Calculated properties

We ran DFT (r2SCAN) on IrSn<sub>2</sub> (Fm-3m) and found that its volume of the unit cell (Z = 4) is 258.5 Å³.
When NiPtRuSi6 (P3m1, No. 156) is calculated with r2SCAN+rVV10, the volume of the unit cell (Z = 1) is 131.2 Å³.
When TiNi<sub>9</sub>Sn<sub>2</sub> (P4/mmm) is calculated with DFT (r2SCAN), the volume of the unit cell is 145.8 Å³ and the number of formula units Z is 1.
When MoPt2-type WPt<sub>2</sub> is calculated with DFT (r2SCAN), the volume of the unit cell is 90.99 Å³ and the number of formula units Z is 2.
When ZrNb<sub>5</sub>CN<sub>5</sub> (P3m1) is calculated with DFT (LDA), the volume of the unit cell is 127.7 Å³ and the number of formula units Z is 1.
When Sr2Au3Pb (R-3m) is calculated with optB88-vdW, the volume of the unit cell (hexagonal axes) is 465.0 Å³, the number of formula units Z is 3 and the volume per atom is 25.83 Å³.
When Hg3 S1 Se1 Te2 Zn1 (Fmm2, no. 42) is calculated with DFT (r2SCAN), the volume of the unit cell is 1902 Å³ and the number of formula units Z is 8.
When IrNiCu2 (P4mm) is calculated with DFT-PBEsol, the volume of the unit cell is 47.57 Å³ and the number of atoms in the cell is 4.